Computed values

According to a learned potential, harmonic, at constant volume, without any electrons' part, on a structure that the potential relaxed and DFT didn't, Mg(BF4)2 [C2/m] has a harmonic vibrational heat capacity at T = 298 K using a machine-learning force field (MLFF) of 185 J/(mol K).